DFT results

trigonal Cd₃HgZn₂Te₆ in P3m1 by PET-OMat-S (machine-learned potential) => mean atomic volume 34.1 Å3/atom
rhombohedral ordered SrTe₀.₅S₀.₅ in R3̄m by r2SCAN+rVV10 => Vzz(S) -1.37 ×10²¹ V/m², (Vxx − Vyy)/Vzz at the S site 0.00, magnitude of the S quadrupole coupling constant 2.29 MHz, S NQR frequency ν_NQR (highest line) 1.15 MHz
Rh5Ga2As in Pbam by r²SCAN => Vzz(Ga) 6.71 ×10²¹ V/m², (Vxx − Vyy)/Vzz at the Ga site 0.01, magnitude of the Ga quadrupole coupling constant 27.7 MHz, Ga NQR frequency ν_NQR (highest line) 13.9 MHz, Vzz(As) 10.0 ×10²¹ V/m², (Vxx − Vyy)/Vzz at the As site 0.03
U2PN2 in P-3m1 by PBEsol (remark: doubtful: the cells may be in different spin or electronic states, so their differences needn't come from the stated change) => Hill shear modulus 95.70 GPa, VRH-averaged elastic modulus E 238.9 GPa, elastic stiffness c11 278.2 GPa, elastic stiffness c12 116.7 GPa, elastic stiffness c13 87.24 GPa, elastic stiffness c33 284.3 GPa
monoclinic ordered Cs₂.₅Rb₀.₅Au₂I in C2/m by r2SCAN+D3(BJ)-ATM+SOC => mean atomic volume 49.1 Å3/atom
Mo2GaB2 in I-4m2, neutral Ga vacancy by r²SCAN => change in total cell magnetization due to one vacancy 0.00 μB
trirutile CuTa₂O₆ by r²SCAN => K0 204 GPa
orthorhombic C₂H₉B₇Sb₂ in Pna2₁ by r2SCAN+rVV10 => formation energy relative to the convex hull 133 meV per atom, atomisation energy per atom 4.32 eV/atom, D_calc 2.68 g/cm^3, formation energy per atom including spin-orbit coupling -0.008 eV/atom
NaCuSe in Cmme, +1% biaxial strain in the (001) plane by PBEsol => unit cell dimension a 6.915 Å, b-axis lattice constant 8.625 Å, lattice constant c 4.875 Å, D_calc 3.780 g/cm^3, mean nearest-neighbor separation 2.480 Å, shortest bond length from Cu to its first coordination sphere 2.252 Å
ErFeO₃ orthoferrite by r2SCAN+U => conduction-band density-of-states effective mass 3.4 m₀, conduction-band effective DOS at room temperature 1.6e+20 cm⁻³, energy distance to the next-lowest conduction band with the same spin orientation 0.00 eV, effective mass (holes) 3.2 m₀, mdh* 4.5 m₀, effective DOS Nv (T = 300 K) 2.4e+20 cm⁻³
BaSn(AsO4)2 in C2/m by r²SCAN => 5p orbital population per Ba atom (occupied states) 5.9, Ba 5p-band center vs. VBM (occupied states) -10.05 eV, 5s orbital population per Sn atom (occupied states) 0.6, Sn 5s-band center vs. VBM (occupied states) -7.21 eV, 5p orbital population per Sn atom (occupied states) 0.9, Sn 5p-band center vs. VBM (occupied states) -4.70 eV
I4₁/amd Mo₂N(100) deposited on Fm3̄m BaF₂(111) by r2SCAN+rVV10 (remark: this method failed a lab check: work of separation) => ideal work of separation 0.74 J/m2
(110) monoclinic ordered AgGaSe₁.₅S₀.₅ surface in C2, top layer Se, then Ga and Se, from the bulk band edges by HSE06 => surface EA 4.53 eV
NaPbMnBr5 in C2/c by r2SCAN+U+rVV10 shifted to the HSE06 gap => refractive index in the long-wavelength limit 1.92, high-frequency dielectric constant 3.67, 589 nm refractive index 1.98, zero-frequency electronic birefringence Δn(0) 0.020, birefringence at 589 nm 0.022, Abbe number (νd) 18
monoclinic La₂CuAu in P2₁/m by r²SCAN => unscreened plasma energy of the conduction electrons 3.50 eV, smallest principal Drude plasma energy ħω_p 3.41 eV, lowest plasmon energy ħω_pl 4.68 eV, transparency window width above the plasmon energy 0.00 eV, plasmonic quality factor −ε1/ε2 at 633 nm 0.76, solar-weighted absorptance of an optically thick sample 37 %
monoclinic NiGeSe₃ in C2/m by r2SCAN+rVV10 shifted to the HSE06 gap => 589 nm refractive index for polarization 38° off the c-axis 3.69, RI at 589 nm (along b) 3.86, index of refraction at 23° to the a-axis for a wavelength of 589 nm 4.28